compound & space group & case & functional & remark & result \\
\hline
amorphous Si78B22 oxynitride with 58% N & - & - & r2SCAN+rVV10 & a learned potential made the glass & volumetric mass density 2.610 g/cc; Young's modulus (Y) 147.541 GPa; average cation coordination 3.733; average bond distance 1.654 Å; ΔE_form -1.693 eV atom⁻¹ \\
orthorhombic Ag4ZnGa & Pnma, #62 & - & r2SCAN & - & plasma frequency 6.13 eV; rms Fermi velocity ⟨v_F²⟩^(1/2) 10.3 ×10⁵ m/s; λ × ρ0 14.3 ×10⁻¹⁶ Ω m²; lowest plasma frequency ωp 5.63 eV; maximum plasma frequency 6.39 eV; resistivity–mean free path product along the best axis 13.5 ×10⁻¹⁶ Ω m² \\
LiTlSrO3 & P21/m & - & r2SCAN & - & hull distance 27 meV/atom; cohesive energy (E_coh) 4.17 eV atom⁻¹; ρ_calc 6.91 g/cc; E_form (SOC) -1.826 eV atom⁻¹ \\
monoclinic SrGa2O4 & P21/c, #14 & Tb_Sr, site 4e at 0.2 0.15 0.2, in the growth that favours it most & r2SCAN with HSE06 band edges & further charges may be stable & formation energy (charge +1, Fermi level at VBM) -2.71 eV \\
half-Heusler HfPdSn & - & - & phonons at Γ and the response to a field (r2SCAN) & - & zero-frequency dielectric constant ε(0) given to AMSET 21.3; effective polar-mode energy Epo 24 meV \\
RbBaPS4 & Pnma & - & r2SCAN+rVV10 & - & elastic stiffness constant C11 32.5 GPa; elastic stiffness constant C12 7.5 GPa; elastic stiffness constant C13 24.2 GPa; elastic stiffness constant C22 60.6 GPa; elastic stiffness constant C23 13.8 GPa; elastic stiffness constant C33 38.7 GPa \\
Li2AgNpCl8 & P-1 & - & r2SCAN+rVV10 & - & electron effective mass at 11° from the c axis 1.1 m0; me* at 12° from the (010) plane normal 8.0 m0; me* at 10° from a 16 m0 \\
tetragonal AgIn2AsSe2 & I-4m2, #119 & - & r2SCAN+rVV10 & - & incompressibility 55 GPa \\
tetragonal Ca2RhAu & P4/mmm, #123 & - & r2SCAN & - & mean Ca Bader volume 13.2 Å³; mean Rh Bader volume 28.7 Å³; mean Au Bader volume 31.1 Å³ \\
monoclinic AuAg4CuSn4 & Pm, #6 & -1% biaxial strain in the (001) plane & MACE-MPA-0 (machine-learned potential) & - & total energy per atom referenced to zero strain 0.616 meV/atom; direction-averaged in-plane stress σip (positive for tension) -0.439 GPa \\
orthorhombic Zr3Ti4As4 & Immm, #71 & neutral Vac_Zr (11-fold site), 33-atom cell & HSE06 & - & density of states N(E) averaged over approximately EF ± 0.4 eV 0.479 states/eV per atom \\
monoclinic Li2PbMg3O6 & C2/m, #12 & - & r2SCAN & - & Vzz at the Li nucleus -0.055 ×10²¹ V/m²; lithium electric field gradient (EFG) asymmetry parameter 0.10; Li quadrupolar coupling constant CQ (absolute value) 0.054 MHz; highest NQR transition frequency for Li 0.027 MHz; Vzz at the Pb nucleus -8.28 ×10²¹ V/m²; lead electric field gradient (EFG) asymmetry parameter 0.60 \\
monoclinic Sr2Cu(BO3)2 & C2/m, #12 & - & r2SCAN+U & - & T_ord (mean field) 130 K; TCW -130 K; magnon band width 67 meV; maximum magnon propagation speed 51 km/s \\
monoclinic Na3Sc2RuO6 & C2/m, #12 & - & r2SCAN & - & hull distance 33 meV/atom; cohesive energy (E_coh) 5.39 eV atom⁻¹; ρ_calc 4.36 g/cc \\
orthorhombic BeCr2O4 & Pnma, #62 & - & r2SCAN+U & - & rms vibrational amplitude of beryllium along a single axis at T = 0 K 0.057 Å; rms vibrational amplitude of chromium along a single axis at T = 0 K 0.035 Å; rms vibrational amplitude of oxygen along a single axis at T = 0 K 0.048 Å \\
triclinic ordered Sr0.5Ca0.5SnCl4 & P-1, #2 & - & r2SCAN+rVV10 & - & Vzz at the Sr nucleus 4.11 ×10²¹ V/m²; strontium electric field gradient (EFG) asymmetry parameter 0.65; Sr quadrupolar coupling constant CQ (absolute value) 30.3 MHz; highest NQR transition frequency for Sr 4.88 MHz; Vzz at the Ca nucleus -1.13 ×10²¹ V/m²; calcium electric field gradient (EFG) asymmetry parameter 0.77 \\
a-Zr0.62Hf0.38O1.042N0.639 & - & - & r2SCAN+rVV10 & a learned potential made the glass & density d 7.19 g/cc \\
tetragonal MgPdPt2B & P4/mmm, #123 & - & r2SCAN & - & plasma frequency 4.32 eV; rms Fermi velocity ⟨v_F²⟩^(1/2) 4.57 ×10⁵ m/s; λ × ρ0 14.1 ×10⁻¹⁶ Ω m²; lowest plasma frequency ωp 4.15 eV; maximum plasma frequency 4.64 eV; resistivity–mean free path product along the best axis 13.0 ×10⁻¹⁶ Ω m² \\
orthorhombic CaLiAuAl & Cmc21, #36 & on the lattice of CaMgAuAl & r2SCAN & - & electron-phonon resistivity at 300 K 25.8 μΩ cm \\
cubic La3SiBr3 & I4132, #214 & - & r2SCAN+rVV10 & - & lanthanum 5d occupation number per atom 2.0; normalized first moment of the occupied La 5d projected density of states about EF -2.62 eV; lanthanum 4f occupation number per atom 0.1; normalized first moment of the occupied La 4f projected density of states about EF -2.50 eV; silicon 3p occupation number per atom 2.9; normalized first moment of the occupied Si 3p projected density of states about EF -1.76 eV \\
triclinic C15H18O4S & P-1, #2 & - & r2SCAN+rVV10 & - & hole mass mh at 18 degrees from [011] 14 m0; hole mass mh at 22 degrees from [110] 15 m0 \\
triclinic ordered GeSe0.75S0.25 & P-1, #2 & - & strained cells' stresses (r2SCAN+rVV10) & - & longitudinal elastic constant cl (input to AMSET) 57 GPa \\
trigonal NbW2SnS8 & P3m1, #156 & neutral Vac_S (site 1 of 8), 36-atom cell, from the pure elements & rVV10 & - & energy of formation 3.71 eV \\
rhombohedral Ni4Ga3Ge & R3, #146 & - & r2SCAN & - & incompressibility 164 GPa \\